| Crystal | Space group | Theory | Remark | Total magnetic moment [μB/formula unit] |
|---|---|---|---|---|
| Mn16FeCr7O32 | P-1 | hybrid DFT (HSE06) | the magnetic order is undecided | 18.00 |
| Gd2H2Br3Cl | #156 | r2SCAN+rVV10 | - | 0.00 |
| CeCoSiN | #129 | DFT (r2SCAN) | - | 0.00 |
| η-manganese(II) nitride | - | TM | - | 0.00 |
| Ge6N7 | #175 | DFT (r2SCAN) | - | 0.00 |
| moncheite (platinum ditelluride) | - | optB86b-vdW | - | 0.00 |
| Na2Ag2SnO4 | C2/m | DFT (r2SCAN) | - | 0.00 |
| Th2Ni2I | #187 | r2SCAN+rVV10 | - | 0.00 |
| Eu4ZrN4 | #15 | DFT (r2SCAN) | - | 27.97 |
| Na3Os5Pb2 | #129 | DFT (r2SCAN) | - | 0.00 |
| Ru2IrCo4 | #8 | DFT (r2SCAN) | another spin order may be lower | 8.36 |
| C3H2N2Cl12 | #1 | r2SCAN+D4 | - | 0.00 |
| TiSiSb | #129 | DFT (PBE) | - | 0.00 |
| K2TiF5 | #62 | r2SCAN+U | - | 1.00 |
| LuCo2Cr3S8 | #166 | DFT (r2SCAN) | - | 3.00 |
| FePt4 | #87 | DFT (r2SCAN) | - | 4.8 |
| K2Mn(SO4)2·2H2O | #2 | r2SCAN+D4 | in its own antiferromagnetic order | 0.00 |
| ScPt2Si | Cmcm | optB86b-vdW | - | 0.00 |
| Ca3Au4Ga7 | #71 | DFT (r2SCAN) | - | 0.00 |
| MgPtSn2 | #139 | DFT (r2SCAN) | - | 0.00 |
| TaV2S6 | R-3 | rVV10+SOC | another spin order may be lower | 2.28 |
| uvarovite (Ca3Cr2Si3O12) | - | revPBE+D3 | in its own antiferromagnetic order | 0.00 |
| ScTiCo2 | Fm-3m | DFT (r2SCAN) | - | 1.06 |
| IrCo2Pt2 | #85 | DFT (PBEsol) | doubtful: two programs disagree under PBEsol; another spin order may be lower | 3.80 |